Simulation summary

At the derived from a search for surface states (r2SCAN) level, rhombohedral ScInO₃ in R3̄ (remark: may differ on a face or cut of like energy) shows a surface-to-bulk band gap ratio (semilocal DFT) of 85 %.

At the derived from a search for surface states (r2SCAN) level, monoclinic LaY₃Sc₄O₁₂ in Pm shows a surface-to-bulk band gap ratio (semilocal DFT) of 87 %.

At the derived from a search for surface states (r2SCAN+rVV10) level, ZnBe2S3 in Imm2 (remark: may differ on a face or cut of like energy) shows a surface-to-bulk band gap ratio (semilocal DFT) of 93 %.